Calculated properties

distrontium iridium tetroxide (Sr$_{2}$IrO$_{4}$) in I4$_{1}$/acd was studied in DFT-r2SCAN, where its unit-cell volume (Z = 8) equals 776.7 Å³.
NiAsSe in P2$_{1}$3 was studied in PET-OMAD-S (machine-learned potential), where its unit-cell volume (Z = 4) equals 193.6 Å³ and its volume per atom equals 16.13 Å³.
Within HISS, Ti2ZnAl3 in R-3m is found to have a unit-cell volume (hexagonal axes, Z = 3) of 275.7 Å³.
Within DFT-PBE, In4P2AsSb in R3m is found to have a unit-cell volume (hexagonal axes) of 711.0 Å³ and a number of formula units Z of 3.
ZnHg$_{3}$S$_{4}$ in Amm2 was studied in DFT-HSE06, where its unit-cell volume equals 389.8 Å³ and its number of formula units Z equals 2.
Within DFT (LDA), BaAu$_{5}$ in P6/mmm is found to have a unit-cell volume (6 atoms) of 129.3 Å³.
Within r²SCAN+U+rVV10, NbWI$_{2}$Cl$_{4}$ in P$\bar{1}$ is found to have a unit-cell volume of 237.2 Å³ and a number of formula units Z of 1.
BaPt3P in P4mm was studied in DFT-PBEsol, where its unit-cell volume equals 94.30 Å³ and its number of formula units Z equals 1.
PdCo$_{3}$Si$_{8}$ in Cmmm was studied in MACE-MPA-0 (machine-learned potential), where its unit-cell volume (24 atoms) equals 327.8 Å³.
Within DFT-PBE, Cu2MnSnSe4 in Pmm2 is found to have a unit-cell volume of 194.8 Å³ and a number of formula units Z of 1.
Within optB88-vdW, MnP-type molybdenum monoarsenide in Pnma is found to have a unit-cell volume (Z = 4) of 135.4 Å³.
Within DFT-r2SCAN, La$_{5}$RuPt$_{2}$ in C2/m is found to have a unit-cell volume of 519.8 Å³ and a number of atoms in the cell of 16.